When SrSnGeSe4 (Ama2) is calculated with r²SCAN+rVV10, the unit cell volume (Z = 4) is 778.7 Å³ and the volume per atom is 27.81 Å³.
When TlPb3PrTe5 (R3m) is calculated with r²SCAN, the unit cell volume (hexagonal axes, Z = 3) is 1097 Å³ and the volume per atom is 36.56 Å³.
We ran r²SCAN on lithium aluminium hydride (LiAlH4) (I-4) and found that its unit cell volume (Z = 2) is 184.6 Å³ and its volume per atom is 15.38 Å³.
When B4SbP3 (P-43m) is calculated with GGA-PBE, the unit cell volume is 105.9 Å³, the number of formula units Z is 1 and the volume per atom is 13.23 Å³.